tetragonal AlLiTe<sub>2</sub> (I-42d)
functional: AMSET without the carriers' screening of phonons (r²SCAN's bands fitted to HSE06's, with spin-orbit coupling)
AMSET-calculated electron mobility μ<sub>e</sub> at 600 K: 31 cm2/V·s
maximum n-type power factor at 600 K (AMSET): 16.1 μW/(cm K²)
AMSET thermopower at n = 10¹⁹ cm⁻³ and T = 600 K: -380 uV/K
maximum figure of merit zT under electron doping at 600 K using an assumed lattice thermal conductivity: 0.58
electron mobility μ<sub>e</sub> at 600 K along the second-highest-mobility axis (AMSET): 30 cm2/V·s
electron POP scattering rate at 600 K (undoped crystal): 105.1 per ps